At the DFT-r2SCAN level, Y3ZrCo8 (R3m, #160) shows a resistivity × MFP, worst axis of 19.3 ×10⁻¹⁶ Ω m² and a spin polarization of the current of 32 %.
According to DFT-r2SCAN, Ni6SnSi (P4/mmm) has a resistivity × MFP, worst axis of 31.0 ×10⁻¹⁶ Ω m² and a spin polarization of the current of 10 %.
According to DFT-r2SCAN, TiAs2 (I4/mcm) has a resistivity × MFP, worst axis of 49.5 ×10⁻¹⁶ Ω m².
According to DFT-r2SCAN, TiTaIrPt (I-4m2, #119) has a resistivity × MFP, worst axis of 12.2 ×10⁻¹⁶ Ω m².
According to DFT-r2SCAN, Mg4HfPt15 (P4/mmm) has a resistivity × MFP, worst axis of 16.5 ×10⁻¹⁶ Ω m².
At the DFT-r2SCAN level, Pd3BiAs (Immm, #71) shows a resistivity × MFP, worst axis of 17.3 ×10⁻¹⁶ Ω m².
According to DFT-r2SCAN, Hf4Co3Rh (R-3m, #166) has a resistivity × MFP, worst axis of 18.5 ×10⁻¹⁶ Ω m² and a spin polarization of the current of 38 %.
According to DFT-r2SCAN, SrCu2GaS4 (I-42m, #121) has a resistivity × MFP, worst axis of 497 ×10⁻¹⁶ Ω m².
At the DFT-r2SCAN level, ScZrIn2 (Pmmm, #47) shows a resistivity × MFP, worst axis of 39.6 ×10⁻¹⁶ Ω m².
At the DFT-r2SCAN level, CaYPt2 (Amm2, #38) shows a resistivity × MFP, worst axis of 27.6 ×10⁻¹⁶ Ω m².
At the DFT-r2SCAN level, Zn2InGa6 (C2/m, #12) shows a resistivity × MFP, worst axis of 13.7 ×10⁻¹⁶ Ω m².
According to DFT-r2SCAN, RhInSn2 (Cmcm, #63) has a resistivity × MFP, worst axis of 26.0 ×10⁻¹⁶ Ω m².
At the DFT-r2SCAN level, Ir2ZnGe (P4/mmm, #123) shows a resistivity × MFP, worst axis of 23.8 ×10⁻¹⁶ Ω m².
According to DFT-r2SCAN, Mg2Au4ZnSn (R-3m, #166) has a resistivity × MFP, worst axis of 13.0 ×10⁻¹⁶ Ω m².
At the DFT-r2SCAN level, La3Zn2Al (P-3m1, #164) shows a resistivity × MFP, worst axis of 21.1 ×10⁻¹⁶ Ω m².
At the DFT-r2SCAN level, CaRuIn4 (Pmma, #51) shows a resistivity × MFP, worst axis of 32.6 ×10⁻¹⁶ Ω m².
According to DFT-r2SCAN, In3Ga13 (Pmm2, #25) has a resistivity × MFP, worst axis of 11.9 ×10⁻¹⁶ Ω m².
At the DFT-r2SCAN level, TiRuRh2 (P4/mmm, #123) shows a resistivity × MFP, worst axis of 6.10 ×10⁻¹⁶ Ω m².
According to DFT-r2SCAN, La2ScNiIr2Sn3 (Amm2, #38) has a resistivity × MFP, worst axis of 38.2 ×10⁻¹⁶ Ω m².
At the DFT-r2SCAN level, La6Ru2In (C2/m, #12) shows a resistivity × MFP, worst axis of 22.7 ×10⁻¹⁶ Ω m².
At the DFT-r2SCAN level, Pd12Al3Sb (P4/mmm) shows a resistivity × MFP, worst axis of 18.6 ×10⁻¹⁶ Ω m².
At the DFT-r2SCAN level, ScZr2N3 (P-3m1) shows a resistivity × MFP, worst axis of 14.5 ×10⁻¹⁶ Ω m².
According to DFT-r2SCAN, TiMnPt2 (P4/mmm, #123) has a resistivity × MFP, worst axis of 14.2 ×10⁻¹⁶ Ω m² and a spin polarization of the current of -57 %.
According to DFT-r2SCAN, Ag5Au7 (C2/m, #12) has a resistivity × MFP, worst axis of 11.9 ×10⁻¹⁶ Ω m².
According to DFT-r2SCAN, ZrCo5P2 (Immm, #71) has a resistivity × MFP, worst axis of 46.1 ×10⁻¹⁶ Ω m².
According to DFT-r2SCAN, Sc2HfRh4Zn (R-3m) has a resistivity × MFP, worst axis of 28.6 ×10⁻¹⁶ Ω m².
At the DFT-r2SCAN level, ZrTiNi2 (P21/m, #11) shows a resistivity × MFP, worst axis of 21.0 ×10⁻¹⁶ Ω m².
At the DFT-r2SCAN level, TaNb2Al2 (P4/mbm, #127) shows a resistivity × MFP, worst axis of 37.6 ×10⁻¹⁶ Ω m².
At the DFT-r2SCAN level, RuIr3Cu2B3 (Amm2, #38) shows a resistivity × MFP, worst axis of 45.3 ×10⁻¹⁶ Ω m² and a spin polarization of the current of 5 %.
At the DFT-r2SCAN level, Mg2Au8Sb (C2/m, #12) shows a resistivity × MFP, worst axis of 15.8 ×10⁻¹⁶ Ω m².
According to DFT-r2SCAN, BaNiZr2N4 (Cmcm, #63) has a resistivity × MFP, worst axis of 320 ×10⁻¹⁶ Ω m².
According to DFT-r2SCAN, MgPt3Sn5 (C2/c, #15) has a resistivity × MFP, worst axis of 20.9 ×10⁻¹⁶ Ω m².